DFT results

tetragonal Ca2IrNi3P4 (space group P-4m2) by GGA-PBEsol -> conventional cell volume 144.2 Å³, number of formula units Z 1
InSnTe (space group R-3m) by r²SCAN -> unit cell volume (hexagonal axes) 667.6 Å³, number of atoms in the cell 18
tetragonal CsLiIr4Si4 (space group P4/mmm) by GGA-PBE -> volume of the unit cell 203.2 Å³, number of formula units Z 1, volume per atom 20.32 Å³
TiCoSb (space group P4/nmm) by r²SCAN -> cell volume (Z = 2) 97.23 Å³
monoclinic Ga4Al2P3As3 (space group Cm) by GFN1-xTB (tight binding) -> unit cell volume 542.0 Å³, number of atoms in the cell 24, volume per atom 22.58 Å³
orthorhombic Li4Ba3As4 (space group Immm) by r²SCAN -> cell volume V (Z = 2) 535.7 Å³
orthorhombic Sr6SiGeO2 (space group Imm2) by r²SCAN -> cell volume V 513.0 Å³, number of formula units Z 2
monoclinic In5N2AsSb2 (space group Cm) by HISS -> conventional cell volume (20 atoms) 477.2 Å³
monoclinic Zr2RuGe2 (space group C2/m) by r²SCAN -> unit-cell volume 356.8 Å³, number of atoms in the cell 20
monoclinic ScMo5 (space group C2/m) by r²SCAN -> unit-cell volume 195.6 Å³, number of atoms in the cell 12, volume per atom 16.30 Å³
hexagonal Li5Sr3Si4 (space group P-6) by r2SCAN+rVV10 -> unit-cell volume 285.4 Å³, number of atoms in the cell 12
cubic Ga4PN3 (space group P-43m) by r²SCAN -> conventional cell volume 107.3 Å³, number of formula units Z 1, volume per atom 13.41 Å³
stannite Cu2BeSnS4 by r2SCAN+rVV10 -> unit-cell volume 289.8 Å³, number of atoms in the cell 16
orthorhombic TbB2C (space group Pbam) by r²SCAN -> cell volume 173.6 Å³, number of formula units Z 4
SrIn4 (space group Cmcm) by r²SCAN -> unit cell volume 568.8 Å³, number of atoms in the cell 20, volume per atom 28.44 Å³
hexagonal plutonium (Pu) (space group P6_3/m) by MACE-MPA-0 (machine-learned potential) -> cell volume V 169.2 Å³, number of atoms in the cell 8
CaCdZnNAs (space group P21/m) by r²SCAN (remark: doubtful: the cells may differ in a second way, such as a distortion that only some of them made, so their differences needn't come from the stated change) -> volume of the unit cell (Z = 2) 178.1 Å³
tetragonal Ni10Cu2Zn4N3 (space group I4/mmm) by r²SCAN -> unit cell volume (38 atoms) 402.4 Å³
AgSn2Se3S (space group R-3m) by r2SCAN+rVV10 -> unit-cell volume (hexagonal axes, Z = 6) 1063 Å³
Ni6SnAs (space group P4/mmm) by PET-OMat-S (machine-learned potential) -> unit cell volume 97.54 Å³, number of formula units Z 1
trigonal AuCu9Sn2 (space group P3m1) by GGA-PBE -> cell volume (12 atoms) 183.3 Å³, volume per atom 15.28 Å³
tetragonal SrCe5Ni3 (space group P4/mmm) by r²SCAN -> volume of the conventional unit cell 226.7 Å³, number of formula units Z 1
trigonal Be15Al4O21 (space group P31m) by r²SCAN -> volume of the unit cell 296.0 Å³, number of formula units Z 1, volume per atom 7.400 Å³
trigonal Au3O (space group P-31m) by r²SCAN -> cell volume V 126.0 Å³, number of formula units Z 2, volume per atom 15.75 Å³
ScPuO4 (space group R-3m) by r²SCAN -> cell volume V (hexagonal axes, Z = 3) 209.0 Å³, volume per atom 11.61 Å³
zircon-type scandium orthophosphate (space group I4_1/amd) by GGA-PBEsol -> cell volume 250.9 Å³, number of atoms in the cell 24
monoclinic CdZnCl2Br2 (space group Cm) by PBE+D3(BJ) -> conventional cell volume 303.6 Å³, number of atoms in the cell 12, volume per atom 25.30 Å³
orthorhombic RbKCdSi (space group Amm2) by GGA-PBEsol -> volume of the conventional unit cell (16 atoms) 541.0 Å³
monoclinic Cd3Te2Se (space group Cm) by PET-OMat-S (machine-learned potential) -> unit cell volume (Z = 4) 819.1 Å³
wolframite-type magnesium tungsten oxide (space group P2/c) by r2SCAN, at 300 K with vibrations -> unit cell volume (12 atoms) 132.7 Å³
Ge2SnSi3N8 (space group C2) by GGA-PBEsol -> cell volume V 308.1 Å³, number of atoms in the cell 28
orthorhombic magnesium silicon nitride (space group Pna2_1) by r2SCAN+D4 -> volume of the conventional unit cell 168.3 Å³, number of atoms in the cell 16